DFT results

We ran DFT (r2SCAN) on monoclinic Lu4 O5 S1 (C2/m) and found that its cell volume V (40 atoms) is 564.4 Å³ and its volume per atom is 14.11 Å³.
We ran DFT (PBEsol) on monoclinic La1 Rb2 Te4 Y1 (P2/m) and found that its unit cell volume (Z = 1) is 302.1 Å³.
We ran DFT (PBEsol) on tetragonal As1 Pt5 Zr1 (P4/mmm) and found that its cell volume V is 114.4 Å³, its number of atoms in the cell is 7 and its volume per atom is 16.34 Å³.
When monoclinic Ag2 F8 Na1 Tc1 (P2/m) is calculated with r2SCAN+rVV10, the volume of the conventional unit cell (12 atoms) is 170.5 Å³ and the volume per atom is 14.21 Å³.
When orthorhombic Li1 Mg1 O4 V1 (Cmcm) is calculated with HSE06+D3, the volume of the unit cell is 289.8 Å³ and the number of formula units Z is 4.
When α-MoO₃ (Pnma) is calculated with r2SCAN+D4, the cell volume V is 201.1 Å³ and the number of atoms in the cell is 16.
When tetragonal Co3 V1 (I4/mmm) is calculated with DFT (PBEsol), the unit-cell volume (8 atoms) is 84.57 Å³.
When tetragonal Fe2 Ga1 Ni1 (I4/mmm) is calculated with DFT (PBEsol), the unit-cell volume (Z = 2) is 90.74 Å³.
When tetragonal O3 Sr1 Ti1 (P4mm) is calculated with DFT (PBE), the unit cell volume is 61.62 Å³, the number of atoms in the cell is 5 and the volume per atom is 12.32 Å³.
When monoclinic C4 Ti2 V3 (C2/m) is calculated with DFT (PBEsol), the conventional cell volume is 180.7 Å³, the number of atoms in the cell is 18 and the volume per atom is 10.04 Å³.
We ran DFT (r2SCAN) on orthorhombic Lu1 Ni1 Sn4 (Cmmm) and found that its volume of the conventional unit cell is 542.6 Å³ and its number of formula units Z is 4.
When YbVO4 (I41/amd) is calculated with DFT (r2SCAN), the cell volume V (Z = 4) is 308.6 Å³.
We ran DFT (r2SCAN) on hexagonal Ir3 Li1 Y2 (P6₃/mmc) and found that its unit cell volume (Z = 2) is 208.7 Å³.
We ran DFT (r2SCAN) on bcc Au and found that its volume of the conventional unit cell (2 atoms) is 35.38 Å³.
We ran r2SCAN+rVV10 on orthorhombic As4 Cd5 Rb2 (Cmcm) and found that its unit cell volume is 1175 Å³ and its number of formula units Z is 4.
When orthorhombic Sc1 Si2 Sn2 Sr1 (Amm2) is calculated with DFT (PBEsol), the cell volume (12 atoms) is 272.8 Å³ and the volume per atom is 22.73 Å³.
We ran r2SCAN+rVV10 on rhombohedral Pt1 Sr2 Zn1 (R3m) and found that its cell volume (hexagonal axes) is 389.8 Å³, its number of formula units Z is 3 and its volume per atom is 32.48 Å³.
We ran MACE-MPA-0 (machine-learned potential) on tetragonal Al1 Nb1 O6 Pb2 (P4/mmm) and found that its cell volume is 128.1 Å³ and its number of formula units Z is 1.
When trigonal Ag1 Au2 In1 Ni1 (P3m1) is calculated with PET-OMat-S (machine-learned potential), the unit cell volume (5 atoms) is 94.43 Å³ and the volume per atom is 18.89 Å³.
When cubic Ac4 Si3 (I4̄3d) is calculated with DFT (r2SCAN), the unit cell volume is 926.8 Å³ and the number of formula units Z is 4.
We ran optPBE-vdW on monoclinic Co2 Pt1 Rh1 V2 (Pm) and found that its volume of the unit cell is 76.99 Å³ and its number of atoms in the cell is 6.
When tetragonal H5 Rh1 Sr2 (P4/nmm) is calculated with DFT (PBE), the volume of the conventional unit cell (Z = 2) is 223.4 Å³.
When K2CdCl2Br2 (I4/mmm) is calculated with hybrid DFT (HSE06), the unit cell volume (Z = 2) is 453.9 Å³.
When BaCd(SO4)2 (P-3) is calculated with hybrid DFT (HSE06), the unit cell volume (12 atoms) is 180.5 Å³ and the volume per atom is 15.04 Å³.
When Ag2CuAu2 (I4mm) is calculated with DFT (PBEsol), the unit cell volume (Z = 2) is 157.4 Å³.
When monoclinic Cd1 Mg5 Te6 (Pm) is calculated with PBEsol+D3(BJ), the volume of the unit cell (12 atoms) is 395.4 Å³.
When monoclinic C4 Ta1 Ti1 V2 (C2/m) is calculated with PET-OMat-S (machine-learned potential), the volume of the unit cell (Z = 2) is 158.0 Å³.
When cubic ordered Mg₂Sn₀.₅Si₀.₅O₄ (F4̄3m) is calculated with rSCAN, the volume of the conventional unit cell (56 atoms) is 580.2 Å³ and the volume per atom is 10.36 Å³.
When trigonal Cd3 Pb2 Se6 Sn1 (P3m1) is calculated with MS-PBEl, the unit cell volume (Z = 1) is 311.3 Å³.
When orthorhombic In1 S1 (Pnnm) is calculated with PET-OMAD-S (machine-learned potential) (remark: doubtful: it relaxed to a cell whose proportions differ from the given one's by over 8%), the volume of the unit cell (Z = 4) is 184.5 Å³.
When rhombohedral Te1 Zn1 (R3m) is calculated with PET-OMat-S+D3(BJ) (machine-learned potential), the conventional cell volume (hexagonal axes) is 846.6 Å³, the number of formula units Z is 15 and the volume per atom is 28.22 Å³.
We ran r2SCAN+U on CoGaNbO6 (P212121) and found that its unit cell volume is 415.8 Å³ and its number of formula units Z is 4.